1. SrBiAs2 [C2/m]: DFT (r2SCAN) unit cell volume 462.1 Å³, number of formula units Z 4
2. In3Al7Sb10 [Cm]: r2SCAN+rVV10 unit cell volume 1226 Å³, number of formula units Z 2
3. GaCuZr [P-6m2]: SevenNet-0 (machine-learned potential) (remark: doubtful: it relaxed to a cell whose proportions differ from the given one's by over 8%) unit cell volume (6 atoms) 100.1 Å³
4. La2BiO2 [I4/mmm]: r2SCAN+rVV10 unit cell volume (Z = 2) 233.1 Å³